Calculated properties

| Formula | Space group | Case | Method | Redness a* | Yellowness b* | Chroma C* | Share of sunlight that a flat surface absorbs [%] | Transmittance of daylight through a film 200 nm thick [%] | Width of the hyperbolic range of photon energy [eV] |
|---|---|---|---|---|---|---|---|---|---|
| CaF24Ni8 | R32 | wavelength: 555, thickness: 200 | r2SCAN | 35 | 2 | 35 | 67 | 13 | 0.00 |